compound; symmetry; system; method; remark; result
Cs3Sn2Br9; P-3m1; -; r2SCAN+rVV10; -; "minimum Sn–Br interatomic distance 2.64 angstrom; minimum Cs–Br interatomic distance 3.83 angstrom"
YV6Sn6 (0001); P6/mmm; -; the study of adsorption in the RPA (on RPBE's orbitals and structures); -; E_top − E_other for CO (RPA, most favorable other site) 0.49 eV
glassy Ge–As–S (38 at.% Ge, 32 at.% As and 30 at.% S); -; -; r2SCAN with HSE06's shift; "a learned potential made the glass; this method failed a lab check: Tauc gap, between like materials"; calculated Tauc-plot optical bandgap 0.640 eV
ZrSeS; P2/m; -; r2SCAN+D3(BJ); -; lowest q = 0 optical phonon frequency ν_opt (minus sign if imaginary) 68.23 cm^-1
K2TiCl4F; P4/mmm; -; r2SCAN+U+rVV10; -; volume 26 Å³/atom
Fe3Ge; I4/mmm; -; r²SCAN; -; "R(450 nm) 49 %; R(550 nm) 49 %; R(633 nm) 55 %; R(650 nm) 56 %"
Sr3Bi2Se6; R-3m; -; r2SCAN+rVV10 shifted to the HSE06 gap; -; "calculated absorption threshold measured from the band-gap energy 0.63 eV; direct optical absorption onset E_onset at 10 μm⁻¹ 2.36 eV; direct-transition absorption coefficient α(589 nm) 2.4 per μm; ideal solar cell efficiency η (thickness L = 0.5 μm, direct absorption) 19.7 %"
Ta2HfNbC2; P-1; -; GGA-PBEsol; -; "crystallographic density D_x 12.87 g/cm³; mean NN distance 2.170 angstrom; cell parameter a 5.921 angstrom; lattice constant b 5.936 angstrom; lattice constant c 6.219 angstrom; Nb–neighbour distance averaged over the 3 closest atoms 2.189 angstrom"
carbon dioxide phase I; -; uniaxial [110] strain of +3%; r2SCAN+D3(BJ); -; calculated E_g^dir 7.450 eV
CrSnSe3; R-3; -; r2SCAN+rVV10; -; ΔH_f -0.5 eV atom⁻¹
BaSmCuS3; Cmcm; holes; r2SCAN+SOC; -; "thermoelectric power at 300 K and a carrier density of 1e+18 cm⁻³ 525 μV/K; thermoelectric power at 300 K and a carrier density of 1e+19 cm⁻³ 331 μV/K; thermoelectric power at 300 K and a carrier density of 1e+20 cm⁻³ 171 μV/K; thermoelectric power at 300 K and a carrier density of 1e+21 cm⁻³ 74 μV/K"
ScMgRh4Al2; P4/mmm; -; r²SCAN; -; "critical temperature T_c (Coulomb pseudopotential μ* = 0.10) 0.00 K; critical temperature T_c (Coulomb pseudopotential μ* = 0.16) 0.00 K"